Simulation summary

- Pt$_{12}$Sn$_3$Bi (P4/mmm, #123): DFT-r2SCAN permittivity at 633 nm (ε1) 14, permittivity at 633 nm (ε2) 43
- LaZnAl$_2$ (Pnma, #62): DFT-r2SCAN permittivity at 633 nm (ε1) 5.0, permittivity at 633 nm (ε2) 22
- Zr8Co2C (C2/m): DFT-r2SCAN permittivity at 633 nm (ε1) -0.93, permittivity at 633 nm (ε2) 21
- Zr2NiSb2 (P63/mmc): DFT-r2SCAN permittivity at 633 nm (ε1) 5.4, permittivity at 633 nm (ε2) 17
- Sr$_6$Rh$_2$Pt (P$\bar{3}$1m, #162): DFT-r2SCAN permittivity at 633 nm (ε1) -3.5, permittivity at 633 nm (ε2) 9.7
- Ba$_2$Sr$_2$Pt (P4/mmm, #123): DFT-r2SCAN permittivity at 633 nm (ε1) -8.4, permittivity at 633 nm (ε2) 8.1
- YNiZn (Pmma, #51): DFT-r2SCAN permittivity at 633 nm (ε1) -6.0, permittivity at 633 nm (ε2) 18
- YGa$_6$ (P4/nbm, #125): DFT-r2SCAN permittivity at 633 nm (ε1) -1.5, permittivity at 633 nm (ε2) 37
- La$_2$ScMgO (P4/mmm, #123): DFT-r2SCAN permittivity at 633 nm (ε1) -4.5, permittivity at 633 nm (ε2) 23
- Pt3In2Si (Cmcm): DFT-r2SCAN permittivity at 633 nm (ε1) -3.7, permittivity at 633 nm (ε2) 15
- Ti$_2$ZnN (P6$_3$/mmc, #194): DFT-r2SCAN permittivity at 633 nm (ε1) -0.20, permittivity at 633 nm (ε2) 18
- SrHf$_3$N$_4$ (P6$_3$/mmc, #194): DFT-r2SCAN permittivity at 633 nm (ε1) -7.3, permittivity at 633 nm (ε2) 2.7
- LaAu$_2$Zn$_4$ (P4$_2$/mnm, #136): DFT-r2SCAN permittivity at 633 nm (ε1) -8.3, permittivity at 633 nm (ε2) 23
- V$_4$Mo$_5$Cr (P4/mmm, #123): DFT-r2SCAN permittivity at 633 nm (ε1) -2.3, permittivity at 633 nm (ε2) 29
- Ti$_5$MoIr$_4$ (P4/mmm, #123): DFT-r2SCAN permittivity at 633 nm (ε1) 3.0, permittivity at 633 nm (ε2) 25
- V$_4$RuIr$_5$ (P4/mmm, #123): DFT-r2SCAN permittivity at 633 nm (ε1) 0.55, permittivity at 633 nm (ε2) 33